Computed values

Formula	Symmetry	System	Method	Remark	Result
monoclinic Y₂(CN₂)₃	C2/m	Zr at the Y position	r2SCAN with HSE06 band edges	further charges may be stable	(+1/0) CTL above the VBM 2.59 eV; (+1/0) CTL below the CBM 0.98 eV
orthorhombic CsErZnSe₃	Cmcm	Se vacancy, site 8f at 0 0.38 0.56	r2SCAN+rVV10 with HSE06 band edges	further charges may be stable; 4f levels left out	(+2/+1) CTL above the VBM 1.08 eV; (+2/+1) CTL below the CBM 1.97 eV; (+1/0) CTL above the VBM 1.19 eV; (+1/0) CTL below the CBM 1.86 eV
tetragonal LaAgOTe	P4/nmm	Mg at the La position	hybrid DFT (HSE06)	-	(0/-1) CTL above the VBM 0.03 eV; (0/-1) CTL below the CBM 2.37 eV
Y3CuGeS7	P63	Ge vacancy	hybrid DFT (HSE06)	further charges may be stable	(0/-2) CTL above the VBM 1.27 eV; (0/-2) CTL below the CBM 1.59 eV
monoclinic Sr₉Cu₂Zn₄O₁₄	C2/m	Cu vacancy	r2SCAN with HSE06 band edges	-	(+1/0) CTL above the VBM 0.80 eV; (+1/0) CTL below the CBM 2.83 eV; (0/-1) CTL above the VBM 0.91 eV; (0/-1) CTL below the CBM 2.72 eV
chalcopyrite ZnGeAs₂	-	antisite As on the Ge sublattice	r2SCAN with HSE06 band edges	-	(+1/0) CTL above the VBM 0.78 eV; (+1/0) CTL below the CBM 0.26 eV
tetragonal SrLaGaO₄	I4mm	N at the O position, site 4b at 0 0.5 0.15	DD-RSH-CAM	further charges may be stable	(+3/+2) CTL above the VBM 2.13 eV; (+3/+2) CTL below the CBM 3.80 eV; (+2/+1) CTL above the VBM 2.39 eV; (+2/+1) CTL below the CBM 3.54 eV; (+1/0) CTL above the VBM 2.50 eV; (+1/0) CTL below the CBM 3.42 eV
monoclinic CsSbPo₂	P2₁/c	Mg at the Sb position	hybrid DFT (HSE06)	-	(+1/-1) CTL above the VBM 0.39 eV; (+1/-1) CTL below the CBM 0.36 eV
tetragonal ordered CuGa₀.₅Al₀.₅Se₂	I4̄2m	N at the Se position	r2SCAN with HSE06 band edges	further charges may be stable	(0/-1) CTL above the VBM 0.38 eV; (0/-1) CTL below the CBM 0.98 eV
monoclinic ordered ZnSnAs₁.₅P₀.₅	C2	H interstitial	hybrid DFT (HSE06)	-	(+1/0) CTL above the VBM 0.97 eV; (+1/0) CTL below the CBM 0.00 eV
KAgHfTe2Se	P21/m	Ba on K's site	hybrid DFT (HSE06)	-	(+1/0) CTL above the VBM 0.59 eV; (+1/0) CTL below the CBM 0.03 eV
monoclinic As₂Se₃	C2/m	H interstitial	hybrid DFT (HSE06)	-	(+1/-1) CTL above the VBM 0.78 eV; (+1/-1) CTL below the CBM 0.22 eV
monoclinic Mg₆Se₅S	C2/m	Br at the Se position, site 4g at 0 0.33 0	r2SCAN with HSE06 band edges	further charges may be stable	(+1/0) CTL above the VBM 2.76 eV; (+1/0) CTL below the CBM 0.01 eV
orthorhombic MgGeN₂	-	interstitial Ge	hybrid DFT (HSE06)	-	(0/-1) CTL above the VBM 3.17 eV; (0/-1) CTL below the CBM 0.97 eV
monoclinic InGaZnO₄	P2/m	Li–vacancy defect pair (Li_{Zn}–V_{In}), an ordered alloy	PBE0	the host may rearrange around Li_Zn–v_In(-1); Li_Zn–v_In can rearrange into a lower defect	(-1/-3) CTL above the VBM 2.11 eV
corundum (Al₂O₃)	-	C–vacancy defect pair (C_{Al}–V_{Al})	PBE0	C_Al–v_Al(-5) may not be converged; the host may rearrange around C_Al–v_Al(-7); C_Al–v_Al(-7) may not be converged	(-5/-7) CTL above the VBM 7.49 eV
orthorhombic K₃ErSi₃O₈(OH)₂	Pnma	antisite Er on the K sublattice, site 4c at 0.13 0.25 0.08	r2SCAN with HSE06 band edges	further charges may be stable; 4f levels left out	(+2/+1) CTL above the VBM 5.25 eV; (+2/+1) CTL below the CBM 1.28 eV; (+1/0) CTL above the VBM 6.18 eV; (+1/0) CTL below the CBM 0.35 eV
tetragonal LiScO₂	I4₁/amd	interstitial O	r2SCAN with HSE06 band edges	-	(+2/+1) CTL above the VBM 0.43 eV; (+2/+1) CTL below the CBM 5.32 eV; (+1/0) CTL above the VBM 0.89 eV; (+1/0) CTL below the CBM 4.86 eV; (0/-2) CTL above the VBM 3.28 eV; (0/-2) CTL below the CBM 2.47 eV
anatase TiO₂	I4₁/amd	Mg–Nb defect pair (Mg_{Ti}–Nb_{Ti})	hybrid DFT (HSE06)	the host may rearrange around Mg_Ti–Nb_Ti(+2); the host may rearrange around Mg_Ti–Nb_Ti(+1)	(+2/+1) CTL above the VBM 0.76 eV; (+2/+1) CTL below the CBM 2.89 eV
Na3SbO3	I-43m	interstitial Sb	r2SCAN with HSE06 band edges	further charges may be stable	(+1/0) CTL above the VBM 2.03 eV; (+1/0) CTL below the CBM 2.06 eV; (0/-1) CTL above the VBM 2.46 eV; (0/-1) CTL below the CBM 1.63 eV
amorphous Al₄₂.₈₆N₁₄.₂₉O₄₂.₈₆	-	Au at the Al position, mean over sites	hybrid DFT (HSE06)	this method failed its lab check in oxides; a learned potential made the glass	(0/-1) CTL above the VBM 2.51 eV; (0/-1) CTL below the CBM 2.06 eV; (-1/-2) CTL above the VBM 2.63 eV; (-1/-2) CTL below the CBM 1.94 eV; (0/-2) CTL above the VBM 2.57 eV; (0/-2) CTL below the CBM 2.00 eV
Mg2InSbN4	Pmn21	In on Mg's site	DD-RSH-CAM	-	(+1/0) CTL above the VBM 2.67 eV; (+1/0) CTL below the CBM 0.03 eV
beta-Ca₃N₂	-	interstitial Ca	r2SCAN with HSE06 band edges	further charges may be stable	(+2/+1) CTL above the VBM 1.64 eV; (+2/+1) CTL below the CBM 0.07 eV; (+1/0) CTL above the VBM 1.70 eV; (+1/0) CTL below the CBM 0.02 eV
c-BN	-	O–Si defect pair (O_{N}–Si_{B})	PBE0	-	(+2/0) CTL above the VBM 4.32 eV